Computed values

With r²SCAN, we obtain for Y4PdGa12 [Im-3m] a plasma frequency of 3.6 eV, a root mean square electron velocity on the Fermi surface of 0.65 ×10⁶ m/s, a logarithmic average phonon frequency ω_log of 15 meV, a coupling-weighted RMS phonon energy of 17 meV, a λ⟨ω²⟩ of 89 meV² and a λ-weighted median phonon energy of 16 meV.
Calculations on Hf5Si3 (10-10)/RbSmO2 (10-14) with r²SCAN+rVV10 yield a smallest cross-interface atomic separation of 2.05 Å and a dipole-induced potential shift at the interface of 3.87 eV.
With r²SCAN+U, we obtain for Mg2MnF6 [P42/mnm] an effective mass of electrons in the (001) plane of 0.55 m_e and an effective electron mass in the c direction of 0.52 m_e.
Calculations on F1 O31 Si4 Zr12 [Cm] with r²SCAN+D3(BJ)-ATM yield a maximum local spin moment of 0.371 μ_B.
With HSE06 with spin–orbit coupling, we obtain for the interface of In0.25Ga0.75As0.0625Sb0.9375 with In0.4375Al0.5625As0.5Sb0.5, strained to GaSb (001) a conduction band offset ΔE_c (positive if lower in In0.25Ga0.75As0.0625Sb0.9375) of 0.219 eV, a valence band offset ΔE_v (positive if lower in In0.4375Al0.5625As0.5Sb0.5) of 0.553 eV, a calculated bandgap of In0.25Ga0.75As0.0625Sb0.9375 of 0.345 eV and a calculated bandgap of In0.4375Al0.5625As0.5Sb0.5 of 1.117 eV.
Calculations on Al3 Au1 Ge2 In3 [P-62m] (ε_biax = +2.4% in the (10-10) plane, all other strains zero) with PBEsol yield a calculated band-gap energy of 0.00 eV.
With r²SCAN, we obtain for Ag2 Ba1 F2 S2 Sr1 [P4mm] a F_vib(50 K) of 28 meV per atom, a F_vib(100 K) of 23 meV per atom, a F_vib(200 K) of 0.0 meV per atom, a F_vib(298 K) of -33 meV per atom, a F_vib(600 K) of -179 meV per atom and a F_vib(1000 K) of -432 meV per atom.
Calculations on the (111) surface of CrB-type YSi [Cmcm] with r²SCAN yield a surface formation energy of 1.16 J m-2.